Calculated properties

Compound	Space group	Method	Cell volume per atom [Å^3/atom]
MgGaAl	Pnma, orthorhombic	r²SCAN	18.3
TiBaN2	P4/nmm	r²SCAN+rVV10	15.8
Na2HgThS4	P2/m	r²SCAN	23.6
ordered Hf<sub>0.5</sub>Ti<sub>0.5</sub>N	R-3m, rhombohedral	r²SCAN	10.6